Computed values

At the r²SCAN+rVV10 level, the cesium strontium phosphide CsSrP [P4/nmm, tetragonal] shows a cell volume V (Z = 2) of 228.8 Å³.
At the r2SCAN meta-GGA level, lithium magnesium orthosilicate (Li₂MgSiO₄) [P2/m, monoclinic] shows a volume of the conventional unit cell (Z = 1) of 64.96 Å³.
At the r²SCAN+rVV10 level, C₈H₅F₃O₂ [P2₁/c, monoclinic] shows a unit cell volume (Z = 4) of 700.6 Å³.
According to rev-vdW-DF2, B₂PN [Amm2, orthorhombic] has a conventional cell volume of 97.87 Å³, a number of atoms in the cell of 8 and a volume per atom of 12.23 Å³.
According to HSE06 hybrid DFT, ordered Ta₀.₈Nb₀.₂C [I4/m, tetragonal] has a cell volume (20 atoms) of 220.3 Å³ and a volume per atom of 11.01 Å³.
At the r²SCAN+SOC level, TaMo₂Si₂C₅ [P3m1, trigonal] shows a volume of the unit cell of 120.5 Å³ and a number of atoms in the cell of 10.
At the DFT (PBEsol) level, the calcium tantalum oxide Ca₂TaO₄ [Cmce, orthorhombic] shows a cell volume (Z = 4) of 366.6 Å³ and a volume per atom of 13.09 Å³.
At the vdW-DF2 level, gamma-InSe [R3m] shows a volume of the unit cell (hexagonal axes) of 409.4 Å³, a number of formula units Z of 6 and a volume per atom of 34.12 Å³.
At the r2SCAN meta-GGA level, the Mn-Pd compound Mn₅Pd [P6̄2m, hexagonal] shows a conventional cell volume (6 atoms) of 66.72 Å³ and a volume per atom of 11.12 Å³.
According to r2SCAN meta-GGA, the tantalum germanide TaGe [P2₁3, cubic] has a cell volume of 133.3 Å³ and a number of formula units Z of 4.
At the DFT (PBEsol) level, the Sc-Ni-Sn compound Sc₂Ni₂Sn [P4/mbm, tetragonal] shows a unit cell volume of 164.8 Å³ and a number of formula units Z of 2.
At the DFT (PBEsol) level, Cu₂HgBr₂I₂ [P1, triclinic] shows a unit cell volume (Z = 1) of 206.9 Å³ and a volume per atom of 29.56 Å³.